## K2Tl3InI6 (C2)
HLE16 results
calculated smallest direct gap: 3.884 eV